formula & space group & theory & remark & cell volume [Å³] & number of atoms in the cell \\
\hline
ordered As$_{2}$Se$_{0.5}$S$_{0.5}$ & P-3m1 & PBE+D3(BJ) & doubtful: it relaxed to a cell whose proportions differ from the given one's by over 8% & 247.1 & 12 \\